CsO (P63/mmc) by GGA-PBEsol → volume of the unit cell 193.9 Å³, number of atoms in the cell 8
ordered In₀.₅Al₀.₅Sb (P-4m2) by MS1 → volume of the unit cell 129.3 Å³, number of atoms in the cell 4
KMnO₄ (Pnma) by r²SCAN → volume of the unit cell 375.6 Å³, number of atoms in the cell 24
YCo₆Ga₆ (Immm) by r²SCAN → volume of the unit cell (26 atoms) 357.5 Å³
VZr₃SSe₇ (P3m1) by PBE+D3(BJ) → volume of the unit cell 270.6 Å³, number of formula units Z 1
L12 Pt₃Sn by mBEEF → volume of the unit cell 62.82 Å³, number of formula units Z 1
Ga₃(BN₄O₁₂)(NO₂)₄(NO₃)₁₂ (I-4) by HSE06+D3 → volume of the unit cell (Z = 2) 2088 Å³
Rb₃Ta₂AsS₁₁ (Cc) by BLYP (remark: it relaxed far from the starting structure) → volume of the unit cell (Z = 4) 2150 Å³
KScBr₄ (Cmmm) by GGA-PBEsol → volume of the unit cell (12 atoms) 408.4 Å³
MgMoO4 (C2/c) by r2SCAN+D3(BJ) → volume of the unit cell (24 atoms) 279.9 Å³
hcp Fe (P6₃/mmc) by PET-OMat-S (machine-learned potential) → volume of the unit cell 20.40 Å³, number of atoms in the cell 2, volume per atom 10.20 Å³
Al2STe2 (Imm2) by MACE-MPA-0 (machine-learned potential) → volume of the unit cell (10 atoms) 304.8 Å³